YPd5Al4 (space group P4/mmm) by GGA-PBEsol -> volume of the conventional unit cell 152.4 Å³, number of formula units Z 1, volume per atom 15.24 Å³
CePt2Zn3 (space group P6/mmm) by r²SCAN -> unit cell volume 105.2 Å³, number of formula units Z 1
ordered ScAgAl0.75In0.25 (space group Imm2) by HISS -> unit cell volume (24 atoms) 467.7 Å³
HfSnO4 (space group Cmmm) by GGA-PBE -> conventional cell volume (12 atoms) 152.2 Å³
PbO (space group Pnma) by rev-vdW-DF2 -> cell volume 152.6 Å³, number of atoms in the cell 8
InAl3PAs3 (space group Pmm2) by GFN1-xTB (tight binding) -> volume of the unit cell 182.5 Å³, number of formula units Z 1
Cs2AgBiI4Br2 (space group I4/mmm) by r²SCAN -> cell volume V (Z = 2) 838.8 Å³
Mn3FeCo2Ni2 (space group C222) by MEAM (force field) -> unit cell volume (Z = 2) 184.9 Å³, volume per atom 11.56 Å³
Ba2Au3SnGe4 (space group P-4m2) by r²SCAN -> unit cell volume (Z = 1) 235.8 Å³
L12 CrPt3 by optB86b-vdW -> conventional cell volume 58.88 Å³, number of formula units Z 1
TaRuCoPt (space group Pmmm) by BEEF-vdW -> unit cell volume 57.39 Å³, number of atoms in the cell 4
WGeSi (space group P-62m) by HSE06 -> conventional cell volume 135.8 Å³, number of atoms in the cell 9